First-principles data

ZnAgSb (Aem2, No. 39); r²SCAN; elastic tensor component C11 133 GPa; elastic tensor component C12 55.7 GPa; elastic tensor component C13 32.5 GPa; elastic tensor component C22 117 GPa; elastic tensor component C23 27.5 GPa; elastic tensor component C33 75.1 GPa
a-Ga0.2Ge0.44Se0.36; r2SCAN+rVV10 (remark: a learned potential made the glass); mass density (ρ) 4.95 g cm⁻³
IrPtGeSi (Pmc21); DFT-LDA; N(E) within ~0.2 eV of EF 0.147 states/eV per atom
vulcanite copper monotelluride (Pmmn, No. 59); r2SCAN+rVV10; intensity reflection coefficient at 450 nm 28 %; intensity reflection coefficient at 550 nm 37 %; intensity reflection coefficient at 633 nm 50 %; intensity reflection coefficient at 650 nm 51 %
Ru2CaO6 (Pnma, No. 62); r²SCAN; Weiss temperature θW -769 K
β-Ga2O3 (C2/m), Cl on O's site next to N on O's site; PBE0 (remark: Cl_O–N_O(+4) may not be converged); (4+/2+) level relative to the valence band maximum 0.77 eV
PbLiFrO3 (P21/m, No. 11); r²SCAN; E_above_hull 12 meV/atom; calculated density 7.63 g cm⁻³; SOC-corrected formation energy -1.386 eV atom⁻¹
AgNaF2 (P63/mmc, No. 194); r²SCAN; volume per atom 13.2 Å3/atom
SrSb2S4 (P21/c, No. 14); HSE; calculated direct gap Eg^dir 2.19 eV; bandgap calculated with spin–orbit coupling (SOC) 2.05 eV; calculated min. direct gap (incl. SOC) 2.15 eV
BaLaPd2P2 (P-3m1); r²SCAN; softest optical mode frequency at q = 0 (negative if unstable) 68.68 cm-1
Pt2Ti2Se7Te (Pm, No. 6), substitutional Mo impurity at the Pt site (next to 5 Se and 1 Te), 1 out of 4; v2-sregTM; N(E) within ~0.4 eV of EF 0.456 states/eV per atom
Al2Ir2MnCrTi2 (P-4m2, No. 115); r²SCAN; Bader volume averaged over Ti sites 9.1 Å³; Bader volume averaged over Cr sites 12.8 Å³; Bader volume averaged over Mn sites 14.0 Å³; Bader volume averaged over Ir sites 26.9 Å³; Bader volume averaged over Al sites 6.0 Å³
InGa2N2As (P3m1, No. 156); GGA-PBEsol; elastic stiffness constant C33 211.7 GPa; elastic stiffness constant C44 43.96 GPa; isotropically averaged Drude plasma energy 2.348 eV; ωp (basal plane) 2.717 eV; bare c-axis plasma frequency ωp,c 1.336 eV; directionally averaged resistivity–mean free path product 54.17 10⁻¹⁶ Ω m²
Cu2GeSeS2 (Cmc21, No. 36); r²SCAN; total magnetic moment per atom 0.00 μB/atom
ReVN4H4 (100) (Pmma, No. 51); r2SCAN+rVV10; γ_surf 0.23 J m-2
Ni9Fe2Sb (P4/mmm, No. 123); r²SCAN; average net Bader charge per Fe atom 0.54 e; average net Bader charge per Ni atom -0.15 e; average net Bader charge per Sb atom 0.29 e